r2SCAN predicts that Ir2RhAl3 [Cmmm] (-2% biaxial strain in the (001) plane) has a distance from iridium to the furthest atom in its first coordination sphere of 2.590 angstrom and a perpendicular strain ε$_{⊥}$ along the (001) normal of 2.635 %.